r2SCAN+U run on FeV(BO3)2 (space group P312, #149) finished: unit cell volume (Z = 1) = 91.50 Å³
EAM (force field) run on Mo2Ag2Cu (space group I4mm, #107) (remark: doubtful: it relaxed to a cell whose proportions differ from the given one's by over 8%) finished: unit-cell volume = 164.4 Å³, number of atoms in the cell = 10
r²SCAN run on RhZn (space group C2/m, #12) finished: cell volume V (8 atoms) = 108.5 Å³, volume per atom = 13.56 Å³
r2SCAN+rVV10 run on Cs2AuSb (space group Cmcm, #63) finished: volume of the conventional unit cell (Z = 4) = 650.7 Å³
GGA-PBEsol run on MgZn3S4 (space group P3m1, #156) finished: conventional cell volume = 160.2 Å³, number of formula units Z = 1
r2SCAN+U run on Cu2Ti5O11 (space group P-1, #2) finished: cell volume (72 atoms) = 932.4 Å³, volume per atom = 12.95 Å³
r2SCAN+rVV10 run on Y7Te8I5 (space group Cm, #8) finished: conventional cell volume = 1607 Å³, number of atoms in the cell = 40
GGA-PBEsol run on PbHgTe2 (space group R-3m, #166) finished: conventional cell volume (hexagonal axes) = 360.7 Å³, number of formula units Z = 3
BLYP run on SrCaY4O8 (space group F-43m, #216) finished: unit cell volume = 953.9 Å³, number of formula units Z = 4
GGA-PBEsol run on Ge5OSe4 (space group I4/mmm, #139) finished: cell volume = 400.8 Å³, number of atoms in the cell = 20
LDA+U run on SrAg2GaGe (space group I4mm) finished: unit cell volume (10 atoms) = 202.5 Å³
GFN1-xTB (tight binding) run on CuPt-ordered InGaP2 (space group R3m) finished: volume of the conventional unit cell (hexagonal axes) = 289.4 Å³, number of formula units Z = 3
r²SCAN run on NaGaSi2O6 clinopyroxene finished: cell volume V (40 atoms) = 418.0 Å³
r2SCAN+D3(BJ) run on K2ThCu2S4 (space group C2/m, #12) finished: unit cell volume (Z = 2) = 406.0 Å³
SevenNet-l3i5 (machine-learned potential) run on rock-salt ZrN (space group Fm-3m, #225) finished: unit cell volume (8 atoms) = 98.27 Å³
r²SCAN run on K2PdClBr3 (space group Amm2, #38) finished: unit cell volume (Z = 2) = 457.8 Å³, volume per atom = 32.70 Å³